Calculated properties

- Rh5SnP (P4/mmm): r2SCAN interband ε2 at 0.5 eV 86, interband ε2 at 0.75 eV 73, interband ε2 at 1 eV 47, interband ε2 at 1.25 eV 31, interband ε2 at 1.5 eV 24, interband ε2 at 2 eV 23
- Cs3Pb4Cl12 (Im-3): r²SCAN+rVV10 interband ε2 at 0.5 eV 0.26, interband ε2 at 0.75 eV 0.15, interband ε2 at 1 eV 0.08, interband ε2 at 1.25 eV 0.04, interband ε2 at 1.5 eV 0.08, interband ε2 at 2 eV 0.34
- V2WRu3 (P4/mmm): r2SCAN interband ε2 at 0.5 eV 68, interband ε2 at 0.75 eV 55, interband ε2 at 1 eV 48, interband ε2 at 1.25 eV 52, interband ε2 at 1.5 eV 41, interband ε2 at 2 eV 43
- HfTaFe2 (Fm-3m): r2SCAN interband ε2 at 0.5 eV 57, interband ε2 at 0.75 eV 29, interband ε2 at 1 eV 27, interband ε2 at 1.25 eV 25, interband ε2 at 1.5 eV 24, interband ε2 at 2 eV 25
- SrCuZn (C2/m): r2SCAN interband ε2 at 0.5 eV 88, interband ε2 at 0.75 eV 58, interband ε2 at 1 eV 32, interband ε2 at 1.25 eV 22, interband ε2 at 1.5 eV 17, interband ε2 at 2 eV 11
- CuAl (P2_13): r2SCAN interband ε2 at 0.5 eV 58, interband ε2 at 0.75 eV 39, interband ε2 at 1 eV 49, interband ε2 at 1.25 eV 82, interband ε2 at 1.5 eV 67, interband ε2 at 2 eV 49
- Sr2PdAu3Zn4 (P-4m2): r2SCAN interband ε2 at 0.5 eV 94, interband ε2 at 0.75 eV 48, interband ε2 at 1 eV 37, interband ε2 at 1.25 eV 25, interband ε2 at 1.5 eV 19, interband ε2 at 2 eV 12
- EuYTl2 (P4/mmm): r2SCAN interband ε2 at 0.5 eV 31, interband ε2 at 0.75 eV 42, interband ε2 at 1 eV 31, interband ε2 at 1.25 eV 25, interband ε2 at 1.5 eV 25, interband ε2 at 2 eV 23
- Zr4GaC2S (P-6m2): r2SCAN interband ε2 at 3 eV 12, interband ε2 at 5 eV 9.0
- NiPtAu (I4mm): r2SCAN interband ε2 at 0.5 eV 155, interband ε2 at 0.75 eV 89, interband ε2 at 1 eV 61, interband ε2 at 1.25 eV 45, interband ε2 at 1.5 eV 32, interband ε2 at 2 eV 21
- Ta4VMo5 (P4/mmm): r2SCAN interband ε2 at 0.5 eV 48, interband ε2 at 0.75 eV 32, interband ε2 at 1 eV 28, interband ε2 at 1.25 eV 28, interband ε2 at 1.5 eV 23, interband ε2 at 2 eV 17
- CoIr3 (P-6m2): r2SCAN interband ε2 at 3 eV 22, interband ε2 at 5 eV 7.7
- Mo2MnGaN (P4/mmm): r2SCAN interband ε2 at 0.5 eV 51, interband ε2 at 0.75 eV 37, interband ε2 at 1 eV 31, interband ε2 at 1.25 eV 38, interband ε2 at 1.5 eV 31, interband ε2 at 2 eV 20
- AsP (P-3m1): r²SCAN+rVV10 interband ε2 at 3 eV 5.3, interband ε2 at 5 eV 12
- Au3GaSn (C2/m): r2SCAN interband ε2 at 0.5 eV 124, interband ε2 at 0.75 eV 90, interband ε2 at 1 eV 68, interband ε2 at 1.25 eV 45, interband ε2 at 1.5 eV 33, interband ε2 at 2 eV 20
- Ti2NiCu (P4/mmm): r2SCAN interband ε2 at 3 eV 15, interband ε2 at 5 eV 14
- Ti4NbIr3 (Pmmm): r2SCAN interband ε2 at 0.5 eV 54, interband ε2 at 0.75 eV 43, interband ε2 at 1 eV 41, interband ε2 at 1.25 eV 45, interband ε2 at 1.5 eV 45, interband ε2 at 2 eV 32
- CeScSb (I4/mmm): r²SCAN+rVV10 interband ε2 at 3 eV 12, interband ε2 at 5 eV 7.5
- V3MoMn2 (P4/mmm): r2SCAN interband ε2 at 3 eV 24, interband ε2 at 5 eV 12
- SrLa2Pt (R3m): r2SCAN interband ε2 at 3 eV 4.7, interband ε2 at 5 eV 5.1
- Hf3PdN (Cmcm): r2SCAN interband ε2 at 0.5 eV 44, interband ε2 at 0.75 eV 36, interband ε2 at 1 eV 28, interband ε2 at 1.25 eV 30, interband ε2 at 1.5 eV 24, interband ε2 at 2 eV 19
- Sc3Pd4In (R-3m): r2SCAN interband ε2 at 0.5 eV 127, interband ε2 at 0.75 eV 51, interband ε2 at 1 eV 24, interband ε2 at 1.25 eV 12, interband ε2 at 1.5 eV 8.9, interband ε2 at 2 eV 6.4
- Sc4Ga2O (I4/mmm): r2SCAN interband ε2 at 0.5 eV 16, interband ε2 at 0.75 eV 30, interband ε2 at 1 eV 39, interband ε2 at 1.25 eV 40, interband ε2 at 1.5 eV 25, interband ε2 at 2 eV 15
- TaFe4Co (F-43m): r2SCAN interband ε2 at 0.5 eV 65, interband ε2 at 0.75 eV 63, interband ε2 at 1 eV 42, interband ε2 at 1.25 eV 39, interband ε2 at 1.5 eV 38, interband ε2 at 2 eV 29